Simulation summary

Compound & Space group & Theory & Result \\
\hline
Al₂SnO₅ & Cmcm & r2SCAN shifted to the HSE06 gap & n_∞ 1.76; high-frequency dielectric constant 3.08; n(589 nm) 1.78; double refraction at long wavelengths 0.068; refractive-index anisotropy at 589 nm 0.073; ν_d 53 \\
Zn2InO2(PO4) & C2/c & r2SCAN shifted to the HSE06 gap & n_∞ 1.80; high-frequency dielectric constant 3.25; n(589 nm) 1.83; double refraction at long wavelengths 0.037; refractive-index anisotropy at 589 nm 0.038; ν_d 44 \\
Rb₂Na₂ThS₄ & C2/m & r2SCAN+rVV10 shifted to the HSE06 gap & n_∞ 2.04; high-frequency dielectric constant 4.14; n(589 nm) 2.12; double refraction at long wavelengths 0.082; refractive-index anisotropy at 589 nm 0.104; ν_d 16 \\
Fr3Bi2Cl9 & P-3m1 & r2SCAN shifted to the HSE06 gap + SOC & n_∞ 1.96; high-frequency dielectric constant 3.86; n(589 nm) 2.07; double refraction at long wavelengths 0.001; refractive-index anisotropy at 589 nm 0.001; ν_d 9.1 \\
C₂₀H₂₀N₂O₈ & P1̄ & r2SCAN+rVV10 shifted to the HSE06 gap & n_∞ 1.71; high-frequency dielectric constant 2.92; n(589 nm) 1.74; double refraction at long wavelengths 0.427; refractive-index anisotropy at 589 nm 0.470; ν_d 28 \\
Rb2TeS4 & C2/m & r2SCAN+rVV10 shifted to the HSE06 gap & n_∞ 2.48; high-frequency dielectric constant 6.16; n(589 nm) 2.87; double refraction at long wavelengths 0.667; refractive-index anisotropy at 589 nm 1.027; photon energy hν at the 1 per micron onset of direct absorption 2.47 eV \\
CmIO₅ & C2/c & r2SCAN shifted to the HSE06 gap & n_∞ 2.02; high-frequency dielectric constant 4.10; n(589 nm) 2.10; double refraction at long wavelengths 0.114; refractive-index anisotropy at 589 nm 0.158; ν_d 15 \\
RaWO₄ & I4₁/a & r2SCAN shifted to the HSE06 gap & n_∞ 1.86; high-frequency dielectric constant 3.46; n(589 nm) 1.89; double refraction at long wavelengths 0.019; refractive-index anisotropy at 589 nm 0.021; ν_d 43 \\
Na₄CuPoO₆ & C2/c & r2SCAN shifted to the HSE06 gap & n_∞ 1.94; high-frequency dielectric constant 3.77; n(589 nm) 2.03; double refraction at long wavelengths 0.142; refractive-index anisotropy at 589 nm 0.174; photon energy hν at the 1 per micron onset of direct absorption 2.99 eV \\
Na3Mn2USe6 & C2/m & r2SCAN shifted to the HSE06 gap & n_∞ 2.63; high-frequency dielectric constant 6.90; n(589 nm) 2.58; double refraction at long wavelengths 0.308; refractive-index anisotropy at 589 nm 0.239; photon energy hν at the 1 per micron onset of direct absorption 1.52 eV \\
GaF₃·3H₂O & R3m & r2SCAN+rVV10 shifted to the HSE06 gap & n_∞ 1.44; high-frequency dielectric constant 2.06; n(589 nm) 1.44; double refraction at long wavelengths 0.054; refractive-index anisotropy at 589 nm 0.054; ν_d 100 \\
MgBe₂TeO₆ & C2/c & r2SCAN shifted to the HSE06 gap & n_∞ 1.76; high-frequency dielectric constant 3.09; n(589 nm) 1.78; double refraction at long wavelengths 0.057; refractive-index anisotropy at 589 nm 0.058; ν_d 51 \\
RbLiWO₄ & Cc & r2SCAN shifted to the HSE06 gap & n_∞ 1.67; high-frequency dielectric constant 2.79; n(589 nm) 1.69; double refraction at long wavelengths 0.003; refractive-index anisotropy at 589 nm 0.003; ν_d 42 \\
C₄₄H₃₂ & P1̄ & r2SCAN+rVV10 shifted to the HSE06 gap & n_∞ 2.27; high-frequency dielectric constant 5.16; double refraction at long wavelengths 1.293; refractive-index anisotropy at 589 nm 0.937; photon energy hν at the 1 per micron onset of direct absorption 1.50 eV \\
BiSb₃Se₆ & P2₁/m & r2SCAN+rVV10 shifted to the HSE06 gap & n_∞ 3.98; high-frequency dielectric constant 15.8; n(589 nm) 5.06; double refraction at long wavelengths 0.427; refractive-index anisotropy at 589 nm 0.987; photon energy hν at the 1 per micron onset of direct absorption 1.14 eV \\
zinc gallium telluride (ZnGa₂Te₄) & I4̄2m & r2SCAN+rVV10 shifted to the HSE06 gap & n_∞ 3.00; high-frequency dielectric constant 9.03; n(589 nm) 3.48; double refraction at long wavelengths 0.036; refractive-index anisotropy at 589 nm 0.040; photon energy hν at the 1 per micron onset of direct absorption 1.48 eV \\
TlH3Cl6 & R3m & r2SCAN+rVV10 shifted to the HSE06 gap & n_∞ 1.70; high-frequency dielectric constant 2.88; n(589 nm) 1.75; double refraction at long wavelengths 0.118; refractive-index anisotropy at 589 nm 0.124; ν_d 16 \\
Ba₃BN₃ & P4/mmm & r2SCAN shifted to the HSE06 gap & n_∞ 2.31; high-frequency dielectric constant 5.35; n(589 nm) 2.43; double refraction at long wavelengths 0.472; refractive-index anisotropy at 589 nm 0.824; photon energy hν at the 1 per micron onset of direct absorption 1.44 eV \\
potassium tetrabromogallate (KGaBr₄) & R3c & r2SCAN+rVV10 shifted to the HSE06 gap & n_∞ 1.77; high-frequency dielectric constant 3.12; n(589 nm) 1.80; double refraction at long wavelengths 0.001; refractive-index anisotropy at 589 nm 0.001; ν_d 31 \\
C7H5N3O & P21/c & r2SCAN+rVV10 shifted to the HSE06 gap & n_∞ 1.87; high-frequency dielectric constant 3.49; n(589 nm) 1.95; double refraction at long wavelengths 0.576; refractive-index anisotropy at 589 nm 0.704; ν_d 13 \\
LaAg₃Se₃ & R3̄ & r2SCAN+rVV10 shifted to the HSE06 gap & n_∞ 2.78; high-frequency dielectric constant 7.71; n(589 nm) 3.18; double refraction at long wavelengths 0.069; refractive-index anisotropy at 589 nm 0.282; photon energy hν at the 1 per micron onset of direct absorption 1.90 eV \\
Na₃Bi₂NpS₆ & C2/m & r2SCAN shifted to the HSE06 gap & n_∞ 2.55; high-frequency dielectric constant 6.52; n(589 nm) 2.74; double refraction at long wavelengths 0.164; refractive-index anisotropy at 589 nm 0.209; photon energy hν at the 1 per micron onset of direct absorption 2.65 eV \\
Ba₂ZnS₃ & Pnma & r2SCAN+rVV10 shifted to the HSE06 gap & n_∞ 2.24; high-frequency dielectric constant 5.00; n(589 nm) 2.33; double refraction at long wavelengths 0.026; refractive-index anisotropy at 589 nm 0.039; ν_d 17 \\
KAsP₂S₆ & P2₁ & r2SCAN+rVV10 shifted to the HSE06 gap & n_∞ 2.38; high-frequency dielectric constant 5.66; n(589 nm) 2.53; double refraction at long wavelengths 0.218; refractive-index anisotropy at 589 nm 0.265; ν_d 12 \\